Simulation summary

Within r2SCAN, CuKTe (space group P6₃/mmc, hexagonal) is found to have a magnetic moment of 0.00 μB/formula unit.
La3Th (space group I4/mmm) was studied in r²SCAN+rVV10, where its magnetic moment equals 0.00 μB/formula unit.